Computed values

With r²SCAN+rVV10, we obtain for hexagonal La-Cu-Al compound LaCu$_{3}$Al$_{2}$ in P6/mmm (remark: doubtful) a DOS within ~0.2 eV of E$_{F}$ of 0.424 states/eV per atom.